Computed values

NiSeS (space group P213) was studied in MACE-MPA-0 (machine-learned potential), where its unit cell volume equals 192.9 Å³, its number of atoms in the cell equals 12 and its volume per atom equals 16.07 Å³.
intermetallic LiCa10Al (space group I4/mmm, no. 139) was studied in r2SCAN, where its unit cell volume equals 909.8 Å³, its number of atoms in the cell equals 24 and its volume per atom equals 37.91 Å³.
C6H4BClF3PO2 (space group C2/c, no. 15) was studied in rVV10, where its unit cell volume (144 atoms) equals 1890 Å³.
MgSi2B12 (space group C2/m) was studied in r2SCAN, where its unit cell volume (Z = 4) equals 563.4 Å³.